Computed values

LiAsF$_6$·3H$_2$O (space group #186)
functional: r2SCAN and r2SCAN+rVV10
ordinary index of refraction n$_o$ (E ⊥ c): 1.427
refractive index n$_c$ (E ∥ c): 1.403

Cu$_2$MgS$_3$SeSi (space group #8)
functional: DFT (r2SCAN)
n$_b$: 2.472
refractive index with the optical electric field at polar angle 80° from the z-axis and azimuthal angle 180° from the x-axis: 2.488
refractive index with the optical electric field at polar angle 10° from the z-axis and azimuthal angle 0° from the x-axis: 2.581

AlInSe$_3$ (space group #36)
functional: r2SCAN and r2SCAN+rVV10
index of refraction for a-polarized light: 2.679
n$_b$: 2.403
refractive index n$_c$ (E ∥ c): 2.689

Ag$_2$La$_2$O$_2$SSe (space group #99)
functional: DFT (r2SCAN)
ordinary index of refraction n$_o$ (E ⊥ c): 2.571
refractive index n$_c$ (E ∥ c): 2.494